First-principles data

crystal; space group; theory; result
NiCu2; Immm, #71; PBEsol; "unit-cell volume (6 atoms) 65.74 Å³; volume per atom 10.96 Å³"
TiCoGe; P-62m, #189; LDA; unit-cell volume (9 atoms) 115.8 Å³
ZnAlPS; R3m, #160; PBE; "unit-cell volume (hexagonal axes) 246.1 Å³; number of atoms in the cell 12; volume per atom 20.51 Å³"
face-centered cubic Rh; -; r2SCAN; "unit-cell volume 54.88 Å³; number of atoms in the cell 4"
Mg2Pd3Au; P4/mmm, #123; r2SCAN; "unit-cell volume 95.94 Å³; number of atoms in the cell 6"
Sr2LiCuP2; Pmm2, #25; r2SCAN; unit-cell volume (Z = 2) 258.8 Å³
Tl2PaI2Br4; C2/m; r2SCAN+rVV10; "unit-cell volume 671.4 Å³; number of atoms in the cell 18"
cubic BaTiO3; Pm-3m; r2SCAN; "unit-cell volume 64.41 Å³; number of atoms in the cell 5"
AuSeCl; P-1; optB86b-vdW; "unit-cell volume 158.5 Å³; number of formula units Z 2"
2H-ZnSe; -; PBEsol; unit-cell volume (Z = 2) 89.69 Å³
Ca2Ir2GaSi; P4mm, #99; r2SCAN; unit-cell volume (6 atoms) 122.2 Å³
TaW5N6; P3m1; r2SCAN; "unit-cell volume (Z = 1) 143.5 Å³; volume per atom 11.96 Å³"
LiH; Fm-3m, #225; optB88-vdW; unit-cell volume (8 atoms) 64.58 Å³
LuScAl2O6; R32, #155; PBE; "unit-cell volume (hexagonal axes) 296.4 Å³; number of atoms in the cell 30; volume per atom 9.880 Å³"
Sn2SbCl; R-3m, #166; MACE-MPA-0 (machine-learned potential); "unit-cell volume (hexagonal axes, Z = 3) 367.2 Å³; volume per atom 30.60 Å³"
BeGa2S4; I-4, #82; r2SCAN+rVV10; "unit-cell volume 264.7 Å³; number of atoms in the cell 14"